At the r2SCAN level, N2TiV (P4/mmm, no. 123) shows a unscreened plasma energy of free electrons of 3.07 eV, a lowest plasmon of 12.26 eV, a plasmonic quality −ε1/ε2 at 633 nm of 0.66, a sunlight absorbed by an opaque piece of 42 %, a daylight through a 10 nm film of 34 % and a mean interband ε2 from 800 to 2500 nm of 30.